Computed values

Calculations on AuCrSe<sub>2</sub> (#160) with HSE06 yield a directional harmonic mean hole mass ⟨1/m<sub>h</sub>*⟩⁻¹ of 0.316 m_0 and a maximum site-projected spin moment of 3.152 μ_B.
With LDA, we obtain for C<sub>10</sub>H<sub>10</sub>Au<sub>2</sub>Cl<sub>2</sub>N<sub>2</sub>Se<sub>2</sub> (#2) a directional harmonic mean hole mass ⟨1/m<sub>h</sub>*⟩⁻¹ of 3.778 m_0.
Calculations on Cs<sub>2</sub>SnF<sub>2</sub>Br<sub>4</sub> (#12) with PBEsol (remark: doubtful) yield a directional harmonic mean hole mass ⟨1/m<sub>h</sub>*⟩⁻¹ of 1.170 m_0.
Calculations on C<sub>10</sub>H<sub>12</sub>O<sub>8</sub> (#2) with HLE16 (remark: doubtful) yield a directional harmonic mean hole mass ⟨1/m<sub>h</sub>*⟩⁻¹ of 9.072 m_0.
With r2SCAN, we obtain for ordered Ga<sub>0.2</sub>Al<sub>0.8</sub>N (#82) a directional harmonic mean hole mass ⟨1/m<sub>h</sub>*⟩⁻¹ of 0.643 m_0.
With TASK, we obtain for Na2InYI6 (R3) (remark: doubtful) a directional harmonic mean hole mass ⟨1/m<sub>h</sub>*⟩⁻¹ of 2.630 m_0.
With r2SCAN, we obtain for AgPb<sub>2</sub>GaS<sub>4</sub> (#31) (remark: doubtful) a directional harmonic mean hole mass ⟨1/m<sub>h</sub>*⟩⁻¹ of 0.770 m_0.
With r2SCAN, we obtain for K2O (Pnma) a directional harmonic mean hole mass ⟨1/m<sub>h</sub>*⟩⁻¹ of 3.240 m_0 and a median energy of optical transitions of 7.461 eV.
With r2SCAN-L, we obtain for AlFeB2O6 (R-3) (remark: not the ground state; doubtful) a directional harmonic mean hole mass ⟨1/m<sub>h</sub>*⟩⁻¹ of 2.672 m_0.